Task: estimate the DFT (PBE) result for elpasolite Cs2NaBiF6.
Answer: unit cell volume (Z = 4) 814.7 Å³

Task: estimate the DFT (PBEsol) result for Zn3BeS2Te2 (Pm).
Answer: unit cell volume 176.1 Å³ and number of formula units Z 1

Task: estimate the r²SCAN+SOC result for TaNb3Ga4 (Cm).
Answer: unit cell volume 262.3 Å³, number of formula units Z 2 and volume per atom 16.39 Å³

Task: estimate the r2SCAN meta-GGA result for NaHS (P21/m).
Answer: unit cell volume (6 atoms) 101.9 Å³ and volume per atom 16.98 Å³

Task: estimate the r2SCAN meta-GGA result for TbPdAs (terbium palladium arsenide) (Pnma).
Answer: unit cell volume 231.5 Å³ and number of atoms in the cell 12

Task: estimate the r2SCAN meta-GGA result for MgCu2-type CeAl2.
Answer: unit cell volume (Z = 8) 510.0 Å³ and volume per atom 21.25 Å³

Task: estimate the PET-OMat-S (machine-learned potential) result for the Hf-Zr-In compound HfZr5In4 (P4/mmm).
Answer: unit cell volume 224.6 Å³ and number of formula units Z 1

Task: estimate the r²SCANh result for LiSr2Al(CN2)4 (I-42m).
Answer: unit cell volume (Z = 2) 425.3 Å³

Q: What does r2SCAN meta-GGA give for the Ta-Fe-Rh compound TaFe2Rh (P4/mmm)?
A: The unit cell volume (Z = 20) is 1094 Å³.

Q: What does MACE-MPA-0 (machine-learned potential) give for CuGaCl4 (Cmmm)?
A: The unit cell volume (Z = 2) is 280.0 Å³.

Task: estimate the DFT (PBEsol) result for Ga7AlAs8 (P-4m2).
Answer: unit cell volume 362.9 Å³ and number of formula units Z 1

Q: What does MS-PBEl give for Ag4Sn (C2/m)?
A: The unit cell volume (10 atoms) is 182.3 Å³.